* tetragonal Cr2B: revTPSS calculated energy band gap 0.00 eV [expt.: band gap 0 eV (tetragonal, metallic, no gap)]
* CdK2GeTe4 (I-42m, tetragonal): CAM-B3LYP calculated energy band gap 3.83 eV
* NbAmCrSrO6 (F-43m, cubic): HSE calculated energy band gap 0.51 eV
* CrGd2O6 (I-42m, tetragonal): MVS calculated energy band gap 2.34 eV